formula	symmetry	case	theory	optimal orientation-averaged n-type S²σ from a model fitted to full e-ph matrix elements [μW/(cm K²)]
K2ZnPb	Cmcm	carriers: electrons	a model fitted to full electron-phonon transport (PBEsol, on bands fitted to HSE06's, with spin-orbit coupling)	10
sodium lithium antimonide (NaLi₂Sb)	Fm3̄m, no. 225	carriers: electrons	a model fitted to full electron-phonon transport (PBEsol, on bands fitted to HSE06's)	12